DFT results

With r²SCAN+rVV10 with HSE06 band edges, we obtain for an erbium self-interstitial (Erᵢ) in elpasolite Cs₂NaErCl₆ a number of unpaired non-4f electrons (q = +3) of 0.00, a number of unpaired non-4f electrons (q = +2) of 1, a number of unpaired non-4f electrons (q = +1) of 2 and a number of unpaired non-4f electrons (q = -1) of 2.

Calculations on promethium at the silver position (Pm_Ag) in AgZn₃GaS₅ (space group P1) (Wyckoff position 1a (0, 0, 0)) with r²SCAN with HSE06 band edges (remark: further charges may be stable) yield a number of unpaired non-4f electrons (q = +2) of 0.00, a number of unpaired non-4f electrons (q = +1) of 1 and a number of unpaired non-4f electrons (q = 0) of 0.00.